Simulation summary

## La2PtAu (space group P4/mmm)
PET-OMat-S (machine-learned potential) results
unit cell volume (Z = 1): 103.3 Å³

## ScPd5Sn (space group P4/mmm)
r2SCAN+rVV10 results
unit cell volume: 118.2 Å³
number of formula units Z: 1
volume per atom: 16.89 Å³

## cerium monosulfide (CeS) (space group Fm3̄m)
vdW-DF3-opt2 results
volume of the unit cell: 180.4 Å³
number of formula units Z: 4

## Zr₃NO (space group R3̄)
PBEsol results
volume of the unit cell (hexagonal axes): 421.6 Å³
number of atoms in the cell: 30

## calcium hexafluorotitanate (CaTiF₆) (space group Fm3̄m)
r2SCAN+rVV10+SOC results
conventional cell volume (Z = 4): 554.7 Å³
volume per atom: 17.34 Å³

## layered α-lithium aluminate
r2SCAN+rVV10 results
cell volume (hexagonal axes): 95.28 Å³
number of formula units Z: 3
volume per atom: 7.940 Å³

## GaAlSb₂ (space group P3m1)
r2SCAN+D4 results
unit cell volume: 115.5 Å³
number of formula units Z: 1

## TiPBr (space group P6̄m2)
LDA results
unit cell volume: 128.4 Å³
number of atoms in the cell: 6

## Ba₂CdAl₂O₆ (space group C2/m)
PBEsol results
unit cell volume (22 atoms): 338.6 Å³

## B3AlNAsP2 (space group Pm)
HSE06 results
conventional cell volume (Z = 1): 96.87 Å³

## TmYO2(O2) (space group Cm)
r2SCAN results
cell volume: 150.0 Å³
number of formula units Z: 2

## zirconium oxysulfide (ZrOS) (space group P4̄m2)
LDA results
unit-cell volume: 108.1 Å³
number of formula units Z: 2